formula, symmetry, method, cell volume V (Z = 4) [Å³]
diiron nitride, P-1, r²SCAN, 122.6